DFT results

compound, symmetry, theory, shear modulus G [GPa], E [GPa]
BiTeCl, No. 186, r2SCAN+rVV10, 12.8, 32.4
Na4SiSe4, No. 114, r2SCAN+rVV10, 8.2, 22
NaReN2, No. 187, r2SCAN, 116, 291
Li5Yb2Bi2As, No. 107, r2SCAN+rVV10, 30.4, 72.3
Cs2KAs, F-43m, r2SCAN+rVV10, 7, 19
Na4SiSe2S2, No. 18, PBE, 7.8, 20
Ba5In5Pb, No. 187, r2SCAN, 16, 40
K7AgSc8Cl16F16, No. 42, r2SCAN, 18, 43